Simulation summary

crystal & space group & case & method & calculated smallest direct gap [eV] \\
\hline
WPb3S4Se4 & R3m & - & SCAN & 0.582 \\
Hf2PtS2Se4 & #8 & under uniaxial strain of -2% in the [001] direction & HSE06+D3(BJ) & 1.633 \\